RuCo2NiAl2 (space group P3m1) was studied in DFT-LDA, where its electronic density of states near the Fermi level (within about 0.2 eV) equals 1.011 states/eV per atom, its spin polarization near E_F equals 10.06 % and its maximum site-projected spin moment equals 0.397 μB.
Within r2SCAN+SOC, monoclinic CFe2LaSi2Y (space group Cm) (uniaxially strained by -2.4% along [010]) is found to have an electronic density of states near the Fermi level (within about 0.2 eV) of 0.429 states/eV per atom.
NbNi (space group Pmma) was studied in GGA-PBEsol, where its electronic density of states near the Fermi level (within about 0.2 eV) equals 1.093 states/eV per atom and its average v_F equals 2.992 10⁵ m/s.
orthorhombic C3HfNbTa (space group Imm2) (uniaxially strained by -0.5% along [100]) was studied in DFT-LDA, where its electronic density of states near the Fermi level (within about 0.2 eV) equals 0.301 states/eV per atom.
Within BEEF-vdW, Lu2RhCuGe4 (space group Amm2) (-3% uniaxial strain along [010]) is found to have an electronic density of states near the Fermi level (within about 0.2 eV) of 0.298 states/eV per atom.
Within r²SCAN, tetragonal AuRuZr4 (space group P4/mmm) is found to have an electronic density of states near the Fermi level (within about 0.2 eV) of 0.543 states/eV per atom.
tetragonal MoNb6Ru (space group I4/mmm) was studied in DFT-LDA, where its electronic density of states near the Fermi level (within about 0.2 eV) equals 0.651 states/eV per atom.
trigonal CN4Ru4Ta (space group P3m1) was studied in AM05, where its electronic density of states near the Fermi level (within about 0.2 eV) equals 0.816 states/eV per atom.
cubic FeGeMnRh (space group F-43m) ((111) biaxial strain, ε = -0.8%) was studied in r²SCAN, where its electronic density of states near the Fermi level (within about 0.2 eV) equals 0.634 states/eV per atom, its average v_F equals 2.092 10⁵ m/s, its spin polarization near E_F equals 66.54 %, its maximum site-projected spin moment equals 3.346 μB, its orbital moment of the most magnetic element equals 0.026 μB and its strain energy equals 1.965 meV per atom.
trigonal HfOTi (space group P3m1) (in the unit cell of HfZrO) was studied in DFT-LDA, where its electronic density of states near the Fermi level (within about 0.2 eV) equals 0.393 states/eV per atom and its average v_F equals 3.809 10⁵ m/s.
Within GGA-PBEsol, monoclinic Ca2Sb2Zn (space group C2/m) ((010) biaxial strain, ε_∥ = +2%, ε_⊥ = 0) is found to have an electronic density of states near the Fermi level (within about 0.2 eV) of 0.174 states/eV per atom, a strain energy of 6.229 meV per atom and an average in-plane stress (σ_xx + σ_yy)/2 (tensile > 0) of 1.818 GPa.
Within optB88-vdW, tetragonal IrNb2Pt5 (space group I4/mmm) (uniaxially strained by -3% along [100]) is found to have an electronic density of states near the Fermi level (within about 0.2 eV) of 0.950 states/eV per atom.
Within GGA-PBEsol, the (110) surface of TaMoN (space group P4/nmm) (4.3 Å film) is found to have an electronic density of states near the Fermi level (within about 0.2 eV) of 0.603 states/eV per atom.
Within LDA (VWN), Pt4Ag (space group I4/m) (on the lattice of Pt4Cu) is found to have an electronic density of states near the Fermi level (within about 0.2 eV) of 1.286 states/eV per atom.
Within rMS-RPBEl, cubic Co4NbSc (space group F-43m) is found to have an electronic density of states near the Fermi level (within about 0.2 eV) of 1.273 states/eV per atom.
Within HSE, V5Ge (space group P-62m) is found to have an electronic density of states near the Fermi level (within about 0.2 eV) of 0.709 states/eV per atom.
tetragonal Al2Ir2MnNiZr2 (space group P-4m2) was studied in PBEsol+SOC, where its electronic density of states near the Fermi level (within about 0.2 eV) equals 0.519 states/eV per atom.
Within HISS, orthorhombic AlGa2Mo3Sb3 (space group Fmm2) ((100) biaxial strain, ε_∥ = -2.4%, ε_⊥ = 0) is found to have an electronic density of states near the Fermi level (within about 0.2 eV) of 0.045 states/eV per atom, a strain energy of 29.32 meV per atom and an average in-plane stress (σ_xx + σ_yy)/2 (tensile > 0) of -12.56 GPa.
Within GGA-PBEsol, alpha-Cu4Ti ((001) biaxial strain, ε = +3%) is found to have an electronic density of states near the Fermi level (within about 0.2 eV) of 0.491 states/eV per atom, a strain energy of 5.510 meV per atom and an average in-plane stress (σ_xx + σ_yy)/2 (tensile > 0) of 2.234 GPa.
Within LAK, tetragonal Mo3Ti5 (space group P4/mmm) (uniaxially strained by -2.25% along [001]) is found to have an electronic density of states near the Fermi level (within about 0.2 eV) of 1.449 states/eV per atom.
Within GGA-PBEsol, Ta3V2CN4 (space group P-6m2) is found to have an electronic density of states near the Fermi level (within about 0.2 eV) of 0.409 states/eV per atom, a Hill shear modulus of 229.0 GPa, a VRH Young's modulus of 561.2 GPa, a c11 of 626.5 GPa, a c12 of 200.9 GPa and a c13 of 146.3 GPa.
ZnSnH6 (space group R-3) was studied in HSE, where its electronic density of states near the Fermi level (within about 0.2 eV) equals 0.083 states/eV per atom.
Within GGA-PBEsol, a film, in (001) orientation, of Rh2Ta (thickness ≈ 12 Å, Ni substituted for the outermost Rh) is found to have an electronic density of states near the Fermi level (within about 0.2 eV) of 0.531 states/eV per atom.
A15 Nb3Ge (space group Pm-3n) was studied in GGA-PBEsol, where its electronic density of states near the Fermi level (within about 0.2 eV) equals 1.403 states/eV per atom.
Within GGA-PBEsol, the (110) surface of RuPdAs (space group F-43m) (12.1 Å film) is found to have an electronic density of states near the Fermi level (within about 0.2 eV) of 0.674 states/eV per atom.
hexagonal ordered Hf0.5Ti0.5Al3 (space group P-6m2) was studied in MS1, where its electronic density of states near the Fermi level (within about 0.2 eV) equals 0.509 states/eV per atom.
HfV2C (space group Cmmm) (on the lattice of HfTi2C) was studied in WC, where its electronic density of states near the Fermi level (within about 0.2 eV) equals 1.173 states/eV per atom, its average v_F equals 1.862 10⁵ m/s and its maximum site-projected spin moment equals 0.004 μB.
HfMoGe4 (space group C2/m) was studied in SG4, where its electronic density of states near the Fermi level (within about 0.2 eV) equals 0.298 states/eV per atom.
Within r²SCAN, orthorhombic NTiZr2 (space group Immm) is found to have an electronic density of states near the Fermi level (within about 0.2 eV) of 0.653 states/eV per atom and an average v_F of 3.139 10⁵ m/s.
Within DFT-LDA, trigonal CoPd2Si4Ti2 (space group P-3m1) (in the unit cell of Ti2CoNi2Si4) is found to have an electronic density of states near the Fermi level (within about 0.2 eV) of 0.520 states/eV per atom.
Within DFT-LDA, monoclinic SrO4 (strontium superoxide) (space group P2/m) (in the unit cell of CaO4) is found to have an electronic density of states near the Fermi level (within about 0.2 eV) of 0.905 states/eV per atom.
Within HSE, orthorhombic Nb2Rh (space group Fmmm) is found to have an electronic density of states near the Fermi level (within about 0.2 eV) of 0.798 states/eV per atom, an average v_F of 5.146 10⁵ m/s, a Hill shear modulus of 46.83 GPa, a VRH Young's modulus of 131.0 GPa, a Hill-averaged Poisson ratio of 0.398 and a longitudinal wave velocity of the polycrystalline aggregate of 5.322 km s⁻¹.